First-principles data

| crystal | space group | case | functional | remark | result |
|---|---|---|---|---|---|
| HfZrO4 | Pc | Sr on Hf's site next to Ta on Hf's site, an ordered alloy | HSE06 | the host may rearrange around Sr_Hf–Ta_Hf(+2); the host may rearrange around Sr_Hf–Ta_Hf(+1) | ε(+2/+1) − Ev 0.56 eV; Ec − ε(+2/+1) 5.02 eV |
| Y3Pd4In7 | C2/m, #12 | - | r²SCAN | - | real part ε1 of the complex permittivity for 633 nm light -11; ε″(633 nm) 18 |
| Pr4Co3O10 | P2_1/c, #14 | - | r2SCAN+U | 4f moments left out; the magnetic order is undecided | net magnetic moment μ 0.41 μB per atom |
| ordered KBr0.2Cl0.8 | R-3m, #166 | - | r2SCAN+rVV10 | - | E_above_hull 2 meV/atom; cohesive energy 3.36 eV atom⁻¹; volumetric mass density 2.22 g/cc |